Formula; Method; Strain at the best match to Si(111) that keeps its symmetry [%]; Strain at the best simple match to Si(111) that keeps its symmetry [%]; Strain at the best simple match to Si(111) [%]
beta-quartz germanium dioxide; r2SCAN meta-GGA; 17.2; 24.2; 17.2